When glassy Ge50Sb5Te18Se27 (at.%) is calculated with r2SCAN with HSE06's shift (remark: a learned potential made the glass), the optical constant n at 1550 nm is 4.229.
When amorphous Sb34Ge17Se49 is calculated with r2SCAN with HSE06's shift (remark: a learned potential made the glass), the optical constant n at 1550 nm is 3.818.
When glassy Sn14Ge32S54 (at.%) is calculated with r2SCAN with HSE06's shift (remark: a learned potential made the glass), the optical constant n at 1550 nm is 2.890.
We ran r2SCAN with HSE06's shift on glassy Ge42Sb7Te30Se21 (at.%) (remark: a learned potential made the glass) and found that its optical constant n at 1550 nm is 4.385.
We ran r2SCAN with HSE06's shift on glassy Ge48S52 (at.%) (remark: a learned potential made the glass) and found that its optical constant n at 1550 nm is 3.034.
We ran r2SCAN with HSE06's shift on glassy Sb15Te75Se10 (at.%) (remark: a learned potential made the glass) and found that its optical constant n at 1550 nm is 4.870.
We ran r2SCAN with HSE06's shift on amorphous In12Ge11Te77 (remark: a learned potential made the glass) and found that its optical constant n at 1550 nm is 4.535.
We ran r2SCAN with HSE06's shift on amorphous Ge42Sb23Te28Se7 (remark: a learned potential made the glass) and found that its optical constant n at 1550 nm is 4.813.
We ran r2SCAN with HSE06's shift on glassy In9Ge22Te69 (at.%) (remark: a learned potential made the glass) and found that its optical constant n at 1550 nm is 4.405.
We ran r2SCAN with HSE06's shift on glassy Ge12Sb19Se69 (at.%) (remark: a learned potential made the glass) and found that its optical constant n at 1550 nm is 2.896.
When amorphous Ge37Te29Se28S6 is calculated with r2SCAN with HSE06's shift (remark: a learned potential made the glass), the optical constant n at 1550 nm is 3.270.
When amorphous Ge42Si22Te36 is calculated with r2SCAN with HSE06's shift (remark: a learned potential made the glass), the optical constant n at 1550 nm is 4.314.
When glassy Ge26Sb13Te55S6 (at.%) is calculated with r2SCAN with HSE06's shift (remark: a learned potential made the glass), the optical constant n at 1550 nm is 4.503.
We ran r2SCAN with HSE06's shift on glassy Ge16Sb48Te36 (at.%) (remark: a learned potential made the glass) and found that its optical constant n at 1550 nm is 5.260.
We ran r2SCAN with HSE06's shift on glassy Ge8Te40Se52 (at.%) (remark: a learned potential made the glass) and found that its optical constant n at 1550 nm is 3.554.
We ran r2SCAN with HSE06's shift on glassy As31Te53Se16 (at.%) (remark: a learned potential made the glass) and found that its optical constant n at 1550 nm is 4.333.
When glassy Ge10Se76S14 (at.%) is calculated with r2SCAN with HSE06's shift (remark: a learned potential made the glass), the optical constant n at 1550 nm is 2.474.
We ran r2SCAN with HSE06's shift on glassy Ge32As36Se32 (at.%) (remark: a learned potential made the glass) and found that its optical constant n at 1550 nm is 3.563.
We ran r2SCAN with HSE06's shift on glassy Ge46Te28Se26 (at.%) (remark: a learned potential made the glass) and found that its optical constant n at 1550 nm is 4.155.
When glassy Si32Te53S15 (at.%) is calculated with r2SCAN with HSE06's shift (remark: a learned potential made the glass), the optical constant n at 1550 nm is 2.628.